DFT results

disodium hexatitanate (Na2Ti6O13) (C2/m) by r2SCAN meta-GGA → shear modulus 39 GPa, Young's modulus 106 GPa